Formula  Symmetry  System  Theory  Remark  Result
Y₂PTe  No. 160  -  r2SCAN+rVV10  -  reflectance trough wavelength 500 nm; minimum reflectance of the dip 28 %
Mg4In2Sn3  P-1  -  r2SCAN  -  elastic tensor component C45 -0.2 GPa; elastic tensor component C46 0.2 GPa; elastic tensor component C56 1.3 GPa
LuZr₄  No. 87  fixed ScZr₄ cell  r2SCAN  -  average nearest-neighbor distance 3.175 angstrom; average of the 12 shortest interatomic distances from the Lu site 3.221 angstrom
matlockite-type calcium hydride bromide  -  electrons  HSE06 with spin–orbit coupling  -  S at carrier concentration 1e+18 cm⁻³ and T = 900 K -682 μV K⁻¹; S at carrier concentration 1e+19 cm⁻³ and T = 900 K -484 μV K⁻¹; S at carrier concentration 1e+20 cm⁻³ and T = 900 K -289 μV K⁻¹; S at carrier concentration 1e+21 cm⁻³ and T = 900 K -121 μV K⁻¹
YNiAs  No. 187  -  HSE06  -  DOS near E_F (about ±0.2 eV) 0.338 states/eV per atom; mean Fermi velocity ⟨v_F⟩ 4.942 10⁵ m/s
Zr₂FeIn₃  No. 194  -  PBEsol  not the ground state; doubtful  largest atomic spin magnetic moment 2.210 μB
Ti₃GaAl₂  No. 65  -  r2SCAN  -  G 79.3 GPa; modulus of elasticity in tension 196 GPa; Poisson's ratio (μ) 0.24; D_calc 4.67 g/cm3; bulk modulus 123 GPa; universal elastic anisotropy index 0.75
BaIr  No. 166  -  PBEsol  -  DOS near E_F (about ±0.2 eV) 1.420 states/eV per atom; mean Fermi velocity ⟨v_F⟩ 2.597 10⁵ m/s